| Compound | Symmetry | Method | Remark | Result |
|---|---|---|---|---|
| Ta2V4C3N3 | P3m1, no. 156 | GGA-PBEsol | - | unit cell volume (Z = 1) 111.7 Å³ |
| Cu3Ga5 | I4/mcm | r²SCAN | - | unit cell volume 479.0 Å³; number of formula units Z 4 |
| K2TaBiO6 | P4/mmm, no. 123 | PET-MAD-S 1.6 (machine-learned potential) | - | unit-cell volume 136.5 Å³; number of formula units Z 1 |
| Co2NiBeSi4 | R-3m, no. 166 | r²SCAN | - | unit cell volume (hexagonal axes, Z = 3) 278.9 Å³ |
| Th3Pd3Bi4 | I-43d, no. 220 | GGA-PBE | - | volume of the unit cell (40 atoms) 1035 Å³ |
| MoRu | P-6m2, no. 187 | PET-MAD-S 1.6 (machine-learned potential) | - | volume of the conventional unit cell (Z = 1) 29.23 Å³ |
| NpCuPO | P4/nmm, no. 129 | GGA-PBE | - | unit cell volume (8 atoms) 116.9 Å³; volume per atom 14.61 Å³ |
| ScNbN2O | Cmmm | r²SCAN | - | volume of the conventional unit cell (20 atoms) 326.9 Å³ |
| Pb2SSe | I-42d, no. 122 | HSE | - | conventional cell volume 609.7 Å³; number of atoms in the cell 16 |
| MnFeCl6 | P3_1, no. 144 | r2SCAN+U+rVV10 | - | volume of the unit cell 510.0 Å³; number of atoms in the cell 24 |
| CaMg9Pd3 | C2/m, no. 12 | r²SCAN | - | unit cell volume (26 atoms) 527.3 Å³ |
| zircon-type samarium vanadate | - | r²SCAN | - | volume of the conventional unit cell 337.4 Å³; number of formula units Z 4 |
| boron sulfide (B2S3) | P6_3/m, no. 176 | r2SCAN+rVV10 | - | volume of the conventional unit cell (20 atoms) 410.4 Å³ |
| YNi3Co4O12 | Im-3, no. 204 | r2SCAN+U | - | unit cell volume 359.6 Å³; number of formula units Z 2 |
| Rb4MgP2 | R-3m, no. 166 | r2SCAN-L | - | volume of the unit cell (hexagonal axes, Z = 3) 844.0 Å³ |
| hcp Pb | P63/mmc | GGA-PBE | - | unit cell volume (2 atoms) 65.44 Å³ |
| MgHg2Zn2S5 | C2221 | r²SCAN | - | unit cell volume (40 atoms) 905.4 Å³ |
| ScNbNi2 | Pm | MACE-MPA-0 (machine-learned potential) | - | unit cell volume (4 atoms) 61.62 Å³ |
| CsPdPtSe3 | C2/m, no. 12 | r2SCAN+rVV10 | - | cell volume V 665.8 Å³; number of atoms in the cell 24; volume per atom 27.74 Å³ |
| Zr2CuSe4 | Fd-3m, no. 227 | PET-OMAD-S (machine-learned potential) | - | unit-cell volume (Z = 8) 1254 Å³ |
| SnZn2SeTe2 | Cm | MACE-MPA-0 (machine-learned potential) | - | unit-cell volume 753.1 Å³; number of formula units Z 4 |
| Co4AgPdSn2 | R3m, no. 160 | GGA-PBEsol | - | unit cell volume (hexagonal axes) 340.2 Å³; number of formula units Z 3; volume per atom 14.17 Å³ |
| NiIn4C2 | P-3, no. 147 | r²SCAN | - | unit cell volume 1222 Å³; number of atoms in the cell 63 |
| LiAlSe2 | I-42d | PET-MAD-S 1.6 (machine-learned potential) | - | cell volume 371.8 Å³; number of formula units Z 4 |
| PbCrF6 | R-3m, no. 166 | SOGGA11 | doubtful: it relaxed to a cell whose proportions differ from the given one's by over 8% | conventional cell volume (hexagonal axes) 437.3 Å³; number of formula units Z 3 |
| WRhAl | P3_112, no. 151 | mBEEF | - | unit-cell volume 128.5 Å³; number of formula units Z 3; volume per atom 14.27 Å³ |
| Au2CdGeSe2Te2 | C2, no. 5 | GGA-PBEsol | - | volume of the unit cell 433.4 Å³; number of atoms in the cell 16; volume per atom 27.09 Å³ |
| RuCoSi2 | P4/mmm, no. 123 | GGA-PBE | - | unit cell volume (4 atoms) 46.94 Å³ |
| BaCaSb | I4/mmm, no. 139 | r2SCAN+rVV10 | - | volume of the conventional unit cell (Z = 4) 446.6 Å³ |
| Y8PtSb3Te4 | R-3m, no. 166 | r2SCAN+rVV10 | - | unit-cell volume (hexagonal axes) 1392 Å³; number of formula units Z 3 |
| MgIn2Se4 | R-3m | vdW-DF-cx | - | volume of the conventional unit cell (hexagonal axes, 21 atoms) 582.2 Å³ |
| niobium trihydride (NbH3) | Fm-3m, no. 225 | r²SCAN | - | volume of the unit cell (Z = 4) 98.24 Å³ |